{"compound": "GaNb(PO4)2(SO4)", "space_group": "Cc", "system": "Se on P's site", "method": "the study of a defect in HSE06 (with r2SCAN's lattice and size correction)", "acceptor transition level of the defect above the valence band maximum (HSE06) [eV]": 2.20, "HSE06-calculated depth ΔE of the deepest defect level from the closer of Ec and Ev [eV]": 2.20, "HSE06 dopant donor ionization energy EC − ED [eV]": 2.27}